Simulation summary

r²SCAN predicts that SiGe (space group Pmma) has a volume per atom of 21.3 Å³ per atom. r²SCAN gives ZnPt3La2 (space group No. 69) a volume per atom of 22.6 Å³ per atom.